Computed values

- BaInPd2Sb in P4/nmm, no. 129: r2SCAN+rVV10 reflectance at a wavelength of 450 nm 40 %, reflectance at a wavelength of 550 nm 56 %, reflectance at a wavelength of 633 nm 63 %, reflectance at a wavelength of 650 nm 64 %